Q: What does r²SCAN+rVV10 give for orthorhombic GeS₂ (Fdd2) (evaluated at temperature T = 600 K)?
A: The lattice thermal conductivity is 0.60 W/(m·K), the lattice thermal conductivity κ_pure of isotopically pure material is 0.60 W/(m·K), the κ_L at 100 nm grain size is 0.55 W/(m·K), the lattice component of thermal diffusivity is 0.38 mm²/s, the isochoric heat capacity per unit volume is 1.58 MJ/(m³ K) and the heat-capacity-weighted anharmonic phonon linewidth as a percentage of frequency is 6.2.

Q: What does r2SCAN give for Sc₃Mg₂ (P4/mmm)?
A: The plasma frequency is 2.46 eV, the root mean square (RMS) electron velocity on the Fermi surface is 2.41 ×10⁵ m/s, the ρλ is 22.6 ×10⁻¹⁶ Ω m², the min. plasma freq. is 1.03 eV, the Drude plasma energy (maximum over directions) is 2.92 eV and the ρλ along the most favorable axis is 16.4 ×10⁻¹⁶ Ω m².